## Br<sub>4</sub>I<sub>2</sub>Pb<sub>2</sub>Sr (space group #6)
PET-OMat-S (machine-learned potential) results
remark: doubtful: it includes the strain energy of another functional's geometry
E<sub>form</sub>: -1.3 eV atom⁻¹

## Sr2GdCu2NbO8 (space group I4/mcm)
DFT-r2SCAN results
magnetic transition temperature (MFA): 411 K
Curie–Weiss temperature: -13 K